Computed values

hexagonal La$_{3}$AgSiSe$_{7}$ (P6$_{3}$), S at the Se position (site 1 of 3), 1 in 28 by SevenNet-l3i5 (machine-learned potential) => ΔE$_{sub}$ -0.23 eV